HfTiMoCu [F-43m, no. 216]
functional: DFT (r2SCAN)
electrons per atom (filled shells, Cu 3d): 9.6
band centre from the Fermi level (filled shells, Cu 3d): -3.63 eV

SrGaUO5 [C2/c, no. 15]
functional: r2SCAN+U
electrons per atom (filled shells, Ga 4s): 0.5
band centre from the valence band top (filled shells, Ga 4s): -6.64 eV
electrons per atom (filled shells, Ga 4p): 0.8
band centre from the valence band top (filled shells, Ga 4p): -4.02 eV
electrons per atom (filled shells, U 6d): 1.6
band centre from the valence band top (filled shells, U 6d): -3.95 eV

SrLuSi4N7 [P6_3mc, no. 186]
functional: DFT (r2SCAN)
electrons per atom (filled shells, N 2p): 4.5
band centre from the valence band top (filled shells, N 2p): -3.43 eV

BaNi3S3 [P6_3/m, no. 176]
functional: DFT (r2SCAN)
electrons per atom (filled shells, Ba 5p): 6.0
band centre from the Fermi level (filled shells, Ba 5p): -13.45 eV
electrons per atom (filled shells, Ni 3d): 8.8
band centre from the Fermi level (filled shells, Ni 3d): -2.06 eV
electrons per atom (filled shells, S 3p): 5.0
band centre from the Fermi level (filled shells, S 3p): -4.33 eV

sodalite-type Na4Ga3Ge3O12(BH4)
functional: DFT (r2SCAN)
electrons per atom (filled shells, Ge 4p): 1.0
band centre from the valence band top (filled shells, Ge 4p): -3.22 eV
electrons per atom (filled shells, H 1s): 1.0
band centre from the valence band top (filled shells, H 1s): -2.26 eV
electrons per atom (filled shells, B 2p): 3.0
band centre from the valence band top (filled shells, B 2p): -1.08 eV

Zn4(P2S6)3 [C2/m]
functional: r2SCAN+rVV10
electrons per atom (filled shells, Zn 3d): 10
band centre from the valence band top (filled shells, Zn 3d): -6.32 eV
electrons per atom (filled shells, P 3p): 2.8
electrons per atom (filled shells, S 3p): 4.6
band centre from the valence band top (filled shells, S 3p): -2.67 eV

Cr3PdN [P-4m2]
functional: DFT (r2SCAN)
electrons per atom (filled shells, Cr 3d): 4.8
band centre from the Fermi level (filled shells, Cr 3d): -2.02 eV
electrons per atom (filled shells, Pd 4d): 9.3
band centre from the Fermi level (filled shells, Pd 4d): -3.13 eV
electrons per atom (filled shells, N 2p): 4.3
band centre from the Fermi level (filled shells, N 2p): -5.60 eV

cubic GeSe
functional: DFT (r2SCAN)
electrons per atom (filled shells, Ge 4s): 1.9
band centre from the Fermi level (filled shells, Ge 4s): -7.79 eV
electrons per atom (filled shells, Ge 4p): 1.9
electrons per atom (filled shells, Se 4p): 4.3
band centre from the Fermi level (filled shells, Se 4p): -3.96 eV

BaTe6 [P2_1/m, no. 11]
functional: r2SCAN+rVV10
electrons per atom (filled shells, Ba 5p): 6.0
band centre from the Fermi level (filled shells, Ba 5p): -13.51 eV
electrons per atom (filled shells, Te 5s): 1.9
band centre from the Fermi level (filled shells, Te 5s): -11.09 eV
electrons per atom (filled shells, Te 5p): 4.3
band centre from the Fermi level (filled shells, Te 5p): -2.70 eV

Ta3Ni7 [P-1, no. 2]
functional: DFT (r2SCAN)
electrons per atom (filled shells, Ta 5d): 4.1
band centre from the Fermi level (filled shells, Ta 5d): -3.18 eV
electrons per atom (filled shells, Ni 3d): 8.8
band centre from the Fermi level (filled shells, Ni 3d): -2.42 eV

Rb2NiO2 [I4/mmm, no. 139]
functional: r2SCAN+U
electrons per atom (filled shells, Rb 4p): 6.0
band centre from the valence band top (filled shells, Rb 4p): -9.59 eV
electrons per atom (filled shells, Ni 3d): 8.2
band centre from the valence band top (filled shells, Ni 3d): -2.44 eV
electrons per atom (filled shells, O 2p): 5.2
band centre from the valence band top (filled shells, O 2p): -1.36 eV

RbTlS5 [Cm, no. 8]
functional: r2SCAN+rVV10
electrons per atom (filled shells, Rb 4p): 6.0
band centre from the valence band top (filled shells, Rb 4p): -10.73 eV
electrons per atom (filled shells, Tl 6s): 1.9
band centre from the valence band top (filled shells, Tl 6s): -4.44 eV
electrons per atom (filled shells, Tl 6p): 1.0
electrons per atom (filled shells, S 3p): 4.3

ordered Sr0.5Ca0.5La [R3m, no. 160]
functional: DFT (r2SCAN)
electrons per atom (filled shells, La 5d): 2.3
band centre from the Fermi level (filled shells, La 5d): -0.83 eV
electrons per atom (filled shells, La 4f): 0.1
band centre from the Fermi level (filled shells, La 4f): -0.63 eV

Y2TiPt4Si3 [P-4m2, no. 115]
functional: DFT (r2SCAN)
electrons per atom (filled shells, Y 4d): 2.1
band centre from the Fermi level (filled shells, Y 4d): -2.75 eV
electrons per atom (filled shells, Ti 3d): 2.9
band centre from the Fermi level (filled shells, Ti 3d): -2.24 eV
electrons per atom (filled shells, Pt 5d): 8.9
band centre from the Fermi level (filled shells, Pt 5d): -4.41 eV

Ti2Ni9In [P4/mmm]
functional: DFT (r2SCAN)
electrons per atom (filled shells, In 5p): 2.5
band centre from the Fermi level (filled shells, In 5p): -4.07 eV

C13H15NO3 [Cc]
functional: r2SCAN+rVV10
electrons per atom (filled shells, C 2p): 2.7
band centre from the valence band top (filled shells, C 2p): -5.00 eV
electrons per atom (filled shells, H 1s): 0.7
band centre from the valence band top (filled shells, H 1s): -5.29 eV
electrons per atom (filled shells, O 2p): 4.5
band centre from the valence band top (filled shells, O 2p): -3.78 eV